First-principles data

At the r²SCAN level, BiIn3Te2 [I4/mmm] shows a total e–ph coupling constant of 0.61, a partial λ of the lowest three phonon branches relative to λ_tot of 23 %, a critical temperature for superconductivity of 1.4 K, an anisotropic superconducting transition temperature of 1.5 K, a McMillan superconducting critical temperature of 1.6 K and an Allen–Dynes T_c of 1.6 K.

At the r²SCAN level, TaVTi4Ga2 [I4/mmm] (on the lattice of TaVMn4Ga2) shows a calculated energy band gap of 0.00 eV.

At the r2SCAN + spin-orbit coupling level, electrons as charge carriers in KNdTe2 [R-3m] shows a Seebeck coefficient S at room temperature and doping concentration 1e+18 cm⁻³ of -526 μV K⁻¹, a Seebeck coefficient S at room temperature and doping concentration 1e+19 cm⁻³ of -330 μV K⁻¹, a Seebeck coefficient S at room temperature and doping concentration 1e+20 cm⁻³ of -150 μV K⁻¹ and a Seebeck coefficient S at room temperature and doping concentration 1e+21 cm⁻³ of -43 μV K⁻¹.

According to r²SCAN, Sc3Hf3NbN8 [R-3m] has a 2p-projected electron count per N site in the occupied bands of 4.2 and a band center ε_2p − E_F of occupied N states of -4.45 eV.

At the HSE06 level, CsYZnTe3 [Cmcm] (temperature: 300) shows a lattice thermal conductivity along the most conductive direction at room temperature from the Boltzmann transport equation with HSE06 of 1.35 W/(m K), a mean phonon thermal conductivity κ_ph at room temperature for isotopically pure material (Boltzmann transport, HSE06) of 0.83 W/(m K), a HSE06-BTE ratio of four-phonon to total scattering for heat-conducting modes at room temperature of 17.5 %, a Λ_50 at room temperature (phonon BTE, HSE06) of 7.6 nm, a κ_L along a at room temperature (HSE06, BTE) of 1.35 W/(m K) and a κ_L along b at room temperature (BTE, HSE06) of 0.31 W/(m K).

According to r2SCAN+rVV10, the NiSi3P4(100) [I-42m]/tin monoxide (001) [P4/nmm] interface has a work of separation (WoS) of 0.57 J/m^2, a minimum distance across the interface d_min of 2.58 Å and an interface dipole potential step ΔV of 0.86 eV.

At the r2SCAN with HSE06 band edges level, a missing Be atom in BeGeN2 [Pna21] (remark: further charges may be stable) shows an ε(2−/−) − E_v of 1.96 eV and an E_c − ε(2−/−) of 3.07 eV.

According to r²SCAN, Ni2BiTe [Pbcm] has a nickel 3d density of states at the Fermi energy per eV per nickel atom of 0.63, a bismuth 6s density of states at the Fermi energy per eV per bismuth atom of 0.063, a bismuth 6p density of states at the Fermi energy per eV per bismuth atom of 0.37, a tellurium 5s density of states at the Fermi energy per eV per tellurium atom of 0.051 and a tellurium 5p density of states at the Fermi energy per eV per tellurium atom of 0.41.

According to r²SCAN, Zr2Co2In [P4/mbm] has a maximum local magnetic moment of 1.40 Bohr magnetons, a magnetization of 0.00 T, an unsigned degree of spin polarisation at E_F of 0.00 % and an energy of the lowest non-ferromagnetic order relative to the ferromagnetic state of -32 meV per magnetic atom.

At the BEEF-vdW level, Ti2Fe2Rh2SiAl [P-4m2] (on the lattice of Ti2Fe2Rh2GaAl) shows a D(E) averaged from about 0.2 eV below to about 0.2 eV above E_F of 0.488 states/eV per atom, a spin polarisation near the Fermi level of 93.17 % and a largest on-site spin moment of 0.627 Bohr magnetons.

According to optB88-vdW, Fe substituting for Co (next to 2 Ag, 8 Co and 2 Cu) in Co6AgCu [C2/m] (1 in 24) has a D(E) averaged from about 0.4 eV below to about 0.4 eV above E_F of 1.182 states/eV per atom, a spin polarisation near the Fermi level of -71.19 %, a total spin moment per cell of 39.92 Bohr magnetons and a largest on-site spin moment of 2.536 Bohr magnetons.

At the r2SCAN+U level, Bi2NiZrO6 [P21/c] (at 300 K) shows a percentage ratio of third-order to harmonic forces under classical thermal sampling of 16, a 100 × τ_4ph⁻¹/τ_total⁻¹ for heat-carrying modes of 29 and a percentage contribution of tunneling to thermal conductivity of 37.

According to r2SCAN+rVV10, the (01-13) surface plane of NaAgAl2O4 [P-3m1] has a γ_surf of 1.34 J/m^2.

According to r2SCAN with hybrid band edges, 4H-SiC covered by a-Al0.8Ge0.2O1.6 (remark: a learned potential made the glass) has a hole barrier height of 2.817 eV.

At the AM05 level, Mg2HfGeO6 [R3] (R3 order with 100% unlike pairs) (remark: doubtful: it includes the strain energy of another functional's geometry) shows an energy relative to the R3 ordering with 46% unlike pairs of 3.652 meV atom⁻¹.

At the r2SCAN+rVV10 level, Y2O2(O2) [C2/m] shows a density of 5.12 g/cm3, a ΔE vs. competing phases of 36 meV atom⁻¹ and an atomisation energy per atom of 6.61 eV/atom.

According to r2SCAN+rVV10 shifted to the HSE06 gap, C12H11BrN2O [P-1] has an energy at which direct absorption first reaches 1 per micrometre of 4.09 eV, a calculated optical absorption onset relative to E_g of 0.06 eV, an energy at which direct absorption first reaches 10 per micrometre of 4.13 eV, a direct absorption coefficient at 589 nm of 0.00 per μm and a theoretical maximum power conversion efficiency of a 0.5 μm thick solar cell from direct absorption of 0.0 %.

At the r2SCAN + spin-orbit coupling level, Cu2MgSnTe4 [I-4] (remark: The undoped crystal's own electrons and holes change the coefficient by 10 μV/K or more up to 10¹⁹ per cm³ at 300 K, up to 10²⁰ at 600 K and up to 10²⁰ at 900 K, and the second set's often at heavier doping and lower temperature too. Those values, of which some even have their sign reversed, hang on the gap, and on giving electrons and holes the same relaxation time. r2SCAN usually makes a gap too narrow. HSE06 gives these bands a gap of 0.54 eV) shows an intrinsic Seebeck coefficient along the a axis at room temperature of -91 μV K⁻¹, an intrinsic Seebeck coefficient along the a axis at 600 K of -75 μV K⁻¹, an intrinsic Seebeck coefficient along the a axis at 900 K of -64 μV K⁻¹, a c-axis Seebeck coefficient α_c (undoped, T = 300 K) of -65 μV K⁻¹, a c-axis Seebeck coefficient α_c (undoped, T = 600 K) of -23 μV K⁻¹ and a c-axis Seebeck coefficient α_c (undoped, T = 900 K) of 23 μV K⁻¹.

According to r²SCAN, ScPo [P63/mmc] has a lowest intraband plasma frequency over all polarization directions of 1.99 eV, a max. eigenvalue of the ω_p tensor of 3.93 eV, a ρλ product of 23.7 10⁻¹⁶ Ω m², a resistivity × electron MFP, best axis of 12.9 10⁻¹⁶ Ω m², a ρλ figure of merit along the least favorable axis of 41.0 10⁻¹⁶ Ω m² and an rms Fermi velocity of 3.51 10⁵ m/s.

According to r²SCAN, TaNb4Al [C2/m] has an interband contribution to ε_2 at 0.5 eV of 104, an interband contribution to ε_2 at 0.75 eV of 76, an interband contribution to ε_2 at 1 eV of 49, an interband contribution to ε_2 at 1.25 eV of 43, an interband contribution to ε_2 at 1.5 eV of 39 and an interband contribution to ε_2 at 2 eV of 27.

At the r²SCAN level, the (1 1 4) surface plane of HfZr2Rh3 [Immm] shows a γ_surf of 1.98 J/m^2.

At the r²SCAN level, GaPBr [R-3m] shows a r²SCAN energy gap without spin-orbit interaction of 1.04 eV.

At the r²SCAN level, Sc6CoZn3 [P21/m] shows a magnetic moment on the cobalt atom of 1.35 Bohr magnetons.

According to r²SCAN, the (11-2) surface of Sr2WO5 [C2/c] (ending in O over 2 O, 2 O and 2 Sr) has an E_SS − E_V (filled surface states) of 0.19 eV and a scalar surface stress ½ Tr f (positive if tensile) of 1.8 N/m.